Calculated properties

According to PBEsol, AuAl (space group P4/nmm) has a volume of the unit cell (4 atoms) of 65.90 Å³. At the optPBE-vdW level, rhombohedral Mg2InSbO6 (space group R3) shows a conventional cell volume (hexagonal axes) of 349.0 Å³, a number of atoms in the cell of 30 and a volume per atom of 11.63 Å³.